Computed values

Task: estimate the r²SCAN+rVV10 result for FeI2F (P42/mmc).
Answer: calculated smallest valence-to-conduction band separation at the same k-point 0.15 eV

Q: What does DFT-r2SCAN give for cubic AuCTm3 (Pm-3m)?
A: The ρ is 11.18 g/cc, the ΔE vs. competing phases is 95 meV/atom and the electronic DOS g(EF) is 0.84 per eV per atom.

Q: What does MACE-MPA-0 (machine-learned potential) give for the neutral strontium vacancy in tetragonal O3SrTi (P4mm) (40-atom cell, from the pure elements)?
A: The defect formation energy is 7.71 eV.

Q: What does DFT-r2SCAN give for triclinic BGeLiO3 (P-1)?
A: The calculated energy gap is 3.20 eV.